| compound | space group | functional | remark | result |
|---|---|---|---|---|
| Rh5Ta3 | Cmmm | WC | doubtful: it includes the strain energy of another functional's geometry | formation energy -0.52 eV/atom |
| As7Lu2Ni12 | P-6 | r2SCAN meta-GGA | - | bulk modulus 163 GPa |
| cubic Na3PSe4 | - | r2SCAN meta-GGA | - | highest polar longitudinal frequency 429 cm-1 |
| Sc2TiO5 | Amm2 | r2SCAN meta-GGA | - | density 3.62 g/cm³; cohesive energy 7.03 eV/atom |